Calculated properties

When monoclinic Ti₂Mn₄Zn₃C₃ in C2/c is calculated with r²SCAN, the energy above hull is 108 meV/atom, the cohesive energy is 4.42 eV/atom, the states at Fermi level is 0.33 per eV per atom, the unenhanced Sommerfeld coefficient is 9.2 mJ/(mol K²) and the density is 6.31 g/cm³.

We ran r2SCAN+rVV10 on monoclinic PdZr₂Se₆ in C2/m and found that its energy above hull is 125 meV/atom, its cohesive energy is 4.66 eV/atom, its states at Fermi level is 0.37 per eV per atom, its unenhanced Sommerfeld coefficient is 7.92 mJ/(mol K²) and its density is 5.92 g/cm³.

When La5BiS4 in I4/mmm is calculated with r2SCAN+rVV10, the energy above hull is 102 meV/atom, the cohesive energy is 5.73 eV/atom, the states at Fermi level is 0.48 per eV per atom, the unenhanced Sommerfeld coefficient is 11.4 mJ/(mol K²), the density is 6.20 g/cm³ and the formation energy with spin-orbit coupling is -2.132 eV/atom.

When Pd8AsTe2 in C2/m is calculated with r²SCAN, the energy above hull is 36 meV/atom, the cohesive energy is 3.95 eV/atom, the states at Fermi level is 0.37 per eV per atom, the unenhanced Sommerfeld coefficient is 9.7 mJ/(mol K²), the density is 10.59 g/cm³ and the formation energy with spin-orbit coupling is -0.284 eV/atom.